Computed values

We ran PBEsol on Fe3CoB4 [Pmn21] (remark: another spin order may be lower) and found that its net moment is 3.26 μB/formula unit.

We ran r2SCAN on Li2TiSiO5 [P-1] and found that its net magnetic moment is 0.00 μB per formula unit.

We ran HSE06 on Zr₇O₁₁N₂ [P1] and found that its M_tot is 0.00 μB per formula unit.

When KNdSe₂ [R3̄m] is calculated with TASK (remark: another spin order may be lower), the total spin moment per formula unit is 3.0 μB.

We ran LDA on IrAsO2F6 [Cmmm] (remark: another spin order may be lower) and found that its net moment is 2.0 μB/formula unit.

When Sr₂MnN₂ [C2/m] is calculated with r2SCAN, the M_tot is 0.00 μB per formula unit.

When CsNa₃SiO₄ [C2/c] is calculated with r2SCAN, the net moment is 0.00 μB/formula unit.

We ran r2SCAN+U on FeIn2AlO6 [P-6m2] and found that its magnetic moment is 0.00 μB/formula unit.

When V₂O₅ [Pmc2₁] is calculated with r2SCAN, the net magnetic moment is 0.00 μB/formula unit.

When orthorhombic perovskite HoTiO₃ is calculated with r2SCAN (remark: 4f moments left out), the net magnetic moment is 1.0 μB per formula unit.

We ran r2SCAN on Pr₇CrNb₈O₃₂ [C2] (remark: 4f moments left out; the magnetic order is undecided) and found that its net magnetic moment is 3.00 μB per formula unit.

When MnFePt₂ [I4̄m2] is calculated with PBEsol+SOC (remark: another spin order may be lower), the total magnetic moment is 0.52 μB/formula unit.

We ran r2SCAN+rVV10 on BaIn₂Te₄ [Cccm] and found that its total magnetic moment is 0.00 μB/formula unit.

We ran r2SCAN on PdGe64 [R-3m] and found that its magnetic moment is 0.00 μB per formula unit.

We ran PBE0 on BeP₂O₆ [C2] and found that its net magnetic moment is 0.00 μB/formula unit.

We ran r2SCAN on NiSi₂₆C₂₇ [F4̄3m] and found that its magnetic moment is 0.00 μB/formula unit.